DFT results

Pd3Ni3Ge2Si (Pm, #6) / PET-OMat-S (machine-learned potential) / conventional cell volume: 122.0 Å³ / number of formula units Z: 1 / volume per atom: 13.56 Å³
LaPdSi (I41md) / DFT (PBEsol) / unit-cell volume (Z = 4): 260.1 Å³
zircon GdVO4 / SOGGA / unit cell volume: 324.0 Å³ / number of atoms in the cell: 24 / volume per atom: 13.50 Å³
Ge2Te (C2/m, #12) / PET-OMat-S (machine-learned potential) / unit cell volume: 713.2 Å³ / number of atoms in the cell: 24
Li3N (P6/mmm) / PET-OMAD-S+D3(BJ) (machine-learned potential) / cell volume V (Z = 1): 40.84 Å³ / volume per atom: 10.21 Å³
AgZr4InC2 (P-6m2) / HSEsol / unit cell volume (Z = 1): 139.2 Å³
Ba2HfGeO6 (Fm-3m, #225) / HSE06 hybrid DFT / unit-cell volume: 521.2 Å³ / number of atoms in the cell: 40 / volume per atom: 13.03 Å³
Hf3MoSe5Te3 (P3m1, #156) / rVV10 / unit cell volume: 317.5 Å³ / number of atoms in the cell: 12
ScNi2In (Immm, #71) / HSE06 hybrid DFT / unit cell volume (Z = 2): 121.1 Å³
AsGa2Al2N5 (R3m, #160) / DFT (PBEsol) / unit cell volume (hexagonal axes): 352.0 Å³ / number of atoms in the cell: 30 / volume per atom: 11.73 Å³
Rb3Bi2V3O12 (C2/c, #15) / r2SCAN meta-GGA / volume of the conventional unit cell: 1330 Å³ / number of atoms in the cell: 80
CaCoRu2B2 (Cmmm, #65) / r2SCAN meta-GGA / volume of the unit cell: 151.4 Å³ / number of atoms in the cell: 12
KLaCdCl6 (P-31c, #163) / r2SCAN+rVV10 / unit-cell volume (Z = 2): 557.5 Å³ / volume per atom: 30.97 Å³
CaC4O4 (C2/c, #15) / r2SCAN meta-GGA / unit cell volume: 448.2 Å³ / number of atoms in the cell: 36
AlGaV2O8 (P-1, #2) / DFT (PBEsol) / cell volume: 225.7 Å³ / number of atoms in the cell: 24
half-Heusler TiNiSb / optB88-vdW / cell volume V: 212.5 Å³ / number of formula units Z: 4 / volume per atom: 17.71 Å³
Na2HgGeO4 (Pmm2, #25) / DFT (PBE) / unit cell volume (8 atoms): 100.3 Å³
InGe2 (C2/m, #12) / DFT (PBEsol) / unit-cell volume (6 atoms): 124.3 Å³ / volume per atom: 20.71 Å³
AcCo2As2 (I4/mmm, #139) / r2SCAN meta-GGA / volume of the unit cell (10 atoms): 185.5 Å³ / volume per atom: 18.55 Å³
Sc2AlCu (P4/mmm) / DFT (PBE) / cell volume V: 74.42 Å³ / number of formula units Z: 1 / volume per atom: 18.60 Å³
K2ThSnSe3S (Pm, #6) / DFT (PBEsol) / volume of the conventional unit cell: 236.5 Å³ / number of atoms in the cell: 8
TiGe (P4/mmm, #123) / PET-OMat-S (machine-learned potential) / volume of the conventional unit cell (Z = 1): 31.73 Å³
Li2HfWO6 (R3, #146) / PET-OMat-S (machine-learned potential) / volume of the conventional unit cell (hexagonal axes): 329.5 Å³ / number of formula units Z: 3
MgCdPb2O4 (Pm, #6) / MACE-MPA-0 (machine-learned potential) / volume of the unit cell: 158.2 Å³ / number of formula units Z: 1